Computed values

compound & space group & case & functional & result & measured \\
\hline
CrNi3 & #59 & - & r²SCAN & magnetic moment 0.48 μB per atom & - \\
NaCr(SeO4)2 & #12 & - & r²SCAN & field gradient Vzz (Na) -0.90 ×10²¹ V/m²; field gradient's asymmetry (Na) 0.71; quadrupole coupling size (Na) 2.27 MHz; highest NQR line (Na) 1.23 MHz; field gradient Vzz (Cr) -1.68 ×10²¹ V/m²; field gradient's asymmetry (Cr) 0.46 & - \\
Rb2NaAsO4 & #11 & - & r²SCAN & energy above hull 0.0 meV/atom; cohesive energy 3.98 eV/atom; density 3.96 g/cm³ & - \\
Fm-3m Rh(111) on P-3m1 TiS2(0001) & - & - & r2SCAN+rVV10 & shortest distance across 2.29 Å; interface dipole -0.617 eV & - \\
Y6NiRu5 & #65 & - & r²SCAN & magnetic moment 0.00 μB per atom & - \\
C40 TaGe2 & - & neutral germanium monovacancy, in the germanium-rich limit & r²SCAN & unrelaxed formation energy 1.61 eV; change of net moment 0.0 μB & - \\
L12 TiAl3 & #221 & - & HSE06 & formation energy -0.41 eV per atom & TiAl3 (γ, I4/mmm): formation enthalpy = -142.3 kJ/mol \\
FeTaMoO6 & #102 & - & r2SCAN+U and HSE06 & electronic permittivity 5.93; ionic permittivity 50.1; refractive index 2.43; birefringence 0.019; reflectance below the gap 0.174; electronic polarisability 15.2 Å³ per formula unit & - \\